Simulation summary

Task: estimate the r²SCAN result for YPd6Ge4 (P-6m2).
Answer: Y 4d orbital occupancy per atom 2.1, mean energy of the filled yttrium 4d states measured from the Fermi level -2.87 eV, Pd 4d orbital occupancy per atom 9.3, mean energy of the filled palladium 4d states measured from the Fermi level -3.80 eV, Ge 4s orbital occupancy per atom 1.4 and mean energy of the filled germanium 4s states measured from the Fermi level -9.45 eV